{"compound": "Rb2NaTaSe4", "space_group": "Fddd", "method": "r2SCAN+rVV10", "Se-site Vzz [×10²¹ V/m²]": -0.58, "asymmetry parameter η of the Se EFG tensor": 0.53}
{"compound": "Rh2AuAl3", "space_group": "P4/mmm", "method": "DFT (r2SCAN)", "Rh-site Vzz [×10²¹ V/m²]": 1.74, "asymmetry parameter η of the Rh EFG tensor": 0.00}
{"compound": "NiV2Ge", "space_group": "P21/m", "method": "DFT (r2SCAN)", "Ni-site Vzz [×10²¹ V/m²]": 1.91, "asymmetry parameter η of the Ni EFG tensor": 0.10, "abs(CQ) for Ni [MHz]": 7.49, "highest Ni NQR frequency [MHz]": 3.75, "Ge-site Vzz [×10²¹ V/m²]": 6.05, "asymmetry parameter η of the Ge EFG tensor": 0.28}
{"compound": "Al5C3N", "space_group": "P63/mmc", "method": "DFT (r2SCAN)", "N-site Vzz [×10²¹ V/m²]": -1.38, "asymmetry parameter η of the N EFG tensor": 0.00, "abs(CQ) for N [MHz]": 0.683, "highest N NQR frequency [MHz]": 0.512}